First-principles data

When a-(ZnO)0.409(In2O3)0.136(SnO2)0.25(MgO)0.205 is calculated with r²SCAN+rVV10 (remark: a learned potential made the glass), the average Born effective charge of In is 3.19 e, the average Born effective charge of Mg is 2.07 e, the average Born effective charge of O is -2.05 e, the average Born effective charge of Sn is 3.88 e and the average Born effective charge of Zn is 2.10 e.
When amorphous Ta73Ti27 oxide is calculated with r²SCAN+rVV10 (remark: a learned potential made the glass), the average Born effective charge of O is -2.60 e, the average Born effective charge of Ta is 6.39 e and the average Born effective charge of Ti is 5.30 e.